Computed values

rhombohedral aluminium fluoride, temperature: 300, grain: 20 by GGA-PBEsol => κ_L in the highest-conductivity direction (BTE, PBEsol, 300 K) 19.53 W/mK, average lattice thermal conductivity of the isotopically pure crystal at 300 K (BTE, PBEsol) 16.60 W/mK, proportion of heat-carrying phonon scattering caused by 4-phonon interactions at 300 K (Peierls-Boltzmann equation, DFT-PBEsol) 8.9 %, phonon mean free path at 50% cumulative lattice thermal conductivity at 300 K (BTE, PBEsol) 9.3 nm, a-axis lattice thermal conductivity at 300 K (BTE, PBEsol) 15.14 W/mK, κ_ph,b (300 K, PBEsol BTE) 15.14 W/mK; vs measured: AlF3 (phase not stated): thermal conductivity = 0.31 W/(m K) (cross-plane, 0.194-0.544 um film on sapphire)